DFT results

We ran r2SCAN+U on orthorhombic TmFeO3 and found that its bulk elastic modulus is 200 GPa.
We ran r2SCAN+rVV10 on C6H2N10O10 [P21/c] and found that its V_zz at the H nucleus is 2.52 ×10²¹ V/m², its electric field gradient asymmetry η at the hydrogen nucleus is 0.02, its unsigned quadrupole coupling constant (QCC) of H is 0.174 MHz and its highest H NQR frequency is 0.131 MHz.
We ran r2SCAN+rVV10 on RbTbZnTe3 [Cmcm] (for T = 300 K) and found that its median heat-carrier speed in the least thermally conductive direction is 0.90 km/s and its median relaxation time of heat-carrying phonons along the lowest-κ direction is 16 ps.
We ran r²SCAN on a neutral vanadium vacancy in V2Al [I4/mmm] (calculated in a cell of 27 atoms) and found that its average displacement of first-nearest-neighbor atoms away from the defect site is -0.013 Å and its maximum host-atom displacement Δr_max is 0.188 Å.
When Mg5NpN5 [C2/m] is calculated with r²SCAN, the number of interstitial electrons per formula unit is 0.48.
When BaPt3GaSi [Cmcm] is calculated with r²SCAN, the V_zz at the Ba nucleus is 3.12 ×10²¹ V/m², the unsigned quadrupole coupling constant (QCC) of Ba is 17.8 MHz, the highest Ba NQR frequency is 9.36 MHz, the V_zz at the Ga nucleus is -7.09 ×10²¹ V/m² and the electric field gradient asymmetry η at the gallium nucleus is 0.73.
We ran r²SCAN on the (20-1) surface of Ga8O5(BO4)(BO3)3 [Cm] (remark: may be polar) and found that its surface energy is 0.80 J/m².
We ran r2SCAN+rVV10 on GeTe (111) [Fm-3m] on a SrGa4O7 (110) [C2/c] substrate and found that its work of separation per unit area is 0.95 J/m², its closest atomic contact across the interface is 1.85 Å and its interfacial dipole is 1.06 eV.
When ZrRh [Pnma] is calculated with r²SCAN, the ⟨ε_2^inter⟩ (800–2500 nm) is 41.
We ran r2SCAN+SOC on a Zn dopant on a Cu site in Pt3CuAl2 [P4/mmm] (1 of 4 replaced) and found that its substitution energy E_sub is -0.58 eV.
We ran r2SCAN+rVV10 on RbRe3Br10 [C2/m] and found that its ΔE_hull is 18 meV/atom, its atomization energy per atom is 3.50 eV/atom, its volumetric mass density is 5.89 g/cc and its formation energy with SOC is -0.652 eV/atom.
When Eu6PoO12 [R-3] is calculated with r²SCAN, the electron eff. mass (ab plane) is 4.3 m₀ and the m_e*[001] is 15 m₀.